* Mn3SeS3 (I-43m): r2SCAN meta-GGA volume of the conventional unit cell 1057 Å³, number of atoms in the cell 56
* orthorhombic Mo2Cr2ZrHf (Imm2, orthorhombic): AM05 unit-cell volume 192.4 Å³, number of formula units Z 2
* orthorhombic InAg2 (Cmcm, orthorhombic): DFT (PBEsol) unit cell volume (Z = 4) 219.5 Å³
* SnSe (Fmm2): vdW-DF3-opt2 (remark: doubtful) unit-cell volume 459.0 Å³, number of atoms in the cell 16, volume per atom 28.69 Å³
* orthorhombic PtPdCd2Ca (Cmcm, orthorhombic): r2SCAN+rVV10 cell volume 422.2 Å³, number of atoms in the cell 20, volume per atom 21.11 Å³
* orthorhombic Tl2KNaBr4 (Cmmm, orthorhombic): LAK conventional cell volume 571.1 Å³, number of formula units Z 2
* Cu3Au-type Pt3Mg: DFT (PBE) unit cell volume (Z = 1) 62.16 Å³, volume per atom 15.54 Å³
* rhombohedral Ni3PdGeSi3 (R3, rhombohedral): r2SCAN-L cell volume V (hexagonal axes, Z = 3) 302.0 Å³
* tetragonal Be3Co4B (P4/mmm, tetragonal): r2SCAN meta-GGA unit cell volume (Z = 1) 65.68 Å³, volume per atom 8.210 Å³
* cubic CaMg (Pm-3m, cubic): DFT (PBEsol) cell volume V (2 atoms) 60.56 Å³
* rhombohedral Zn2Pb3S5 (R3m, rhombohedral): optB88-vdW cell volume (hexagonal axes, Z = 3) 772.0 Å³
* tetragonal CoTa2 (I4/mcm, tetragonal): EAM (force field) unit-cell volume (12 atoms) 188.8 Å³
* Cd2Mg8Se3STe6 (Pm): r2SCAN meta-GGA volume of the conventional unit cell 609.6 Å³, number of formula units Z 1
* rhombohedral RhRu (R-3m, rhombohedral): SCAN cell volume V (hexagonal axes) 159.8 Å³, number of formula units Z 6, volume per atom 13.32 Å³
* orthorhombic AlLiBr4 (Cmmm, orthorhombic): DFT (PBEsol) volume of the conventional unit cell (Z = 2) 301.7 Å³, volume per atom 25.14 Å³
* Zn5CdSe6 (P31m): WC unit cell volume (12 atoms) 285.8 Å³, volume per atom 23.82 Å³
* LaIn2Ge2 (P-3m1): optB88-vdW volume of the unit cell (Z = 1) 133.9 Å³, volume per atom 26.77 Å³
* cubic MnSnBa2O6 (Fm-3m, cubic): r2SCAN meta-GGA (remark: not the ground state) unit cell volume 517.1 Å³, number of atoms in the cell 40, volume per atom 12.93 Å³
* cubic Sc3BSn (Pm-3m, cubic): DFT (PBEsol) unit-cell volume 97.66 Å³, number of atoms in the cell 5
* ZrSn15S32 (R-3m): r2SCANh unit cell volume (hexagonal axes) 3391 Å³, number of atoms in the cell 144
* tetragonal RuMoNb2 (P4/mmm, tetragonal): r2SCAN meta-GGA volume of the unit cell (4 atoms) 64.97 Å³, volume per atom 16.24 Å³
* cubic Mg4SrK (F-43m, cubic): DFT-LDA volume of the unit cell (24 atoms) 719.3 Å³, volume per atom 29.97 Å³
* monoclinic InAl3P2Sb2 (Cm, monoclinic): PET-OMat-S+D3(BJ) (machine-learned potential) volume of the unit cell 410.0 Å³, number of atoms in the cell 16
* BaMgAsH (P3m1): r2SCAN meta-GGA conventional cell volume (Z = 1) 90.00 Å³
* orthorhombic IrNbTi2 (Ama2, orthorhombic): GAM cell volume V (16 atoms) 259.0 Å³
* Hf2Nb2O9 (Ima2): r2SCAN+rVV10 unit cell volume (52 atoms) 535.1 Å³
* cubic NiCoSi (F-43m, cubic): DFT (PBEsol) unit-cell volume (12 atoms) 148.6 Å³
* SrBeTh2N4 (Cmcm): r2SCAN meta-GGA cell volume V 515.5 Å³, number of atoms in the cell 32
* Hf2La2O7 pyrochlore: r2SCAN meta-GGA volume of the unit cell (88 atoms) 1240 Å³
* orthorhombic Pt3Ta (Fmmm, orthorhombic): HSE06 hybrid DFT unit cell volume 247.5 Å³, number of atoms in the cell 16
* hexagonal LaB4C4 (P-6m2, hexagonal): DFT (PBEsol) unit cell volume (Z = 1) 115.2 Å³
* tetragonal Cd3Se2Te (I-4m2, tetragonal): DFT (PBEsol) volume of the conventional unit cell (12 atoms) 360.5 Å³